Computed values

IrCuSn$_{4}$ in I4/mcm / DFT-r2SCAN / E_above_hull: 85 meV per atom / cohesive energy: 4.07 eV/atom / N(E$_{F}$): 0.20 per eV per atom / bare Sommerfeld coefficient: 2.82 mJ/(mol K²) / volumetric mass density: 9.92 g/cm3 / E$_{form}$ (SOC): -0.054 eV/atom
La$_{8}$CoNi$_{2}$ in C2/m / DFT-r2SCAN / E_above_hull: 39 meV per atom / cohesive energy: 4.24 eV/atom / N(E$_{F}$): 0.92 per eV per atom / bare Sommerfeld coefficient: 23.8 mJ/(mol K²) / volumetric mass density: 6.28 g/cm3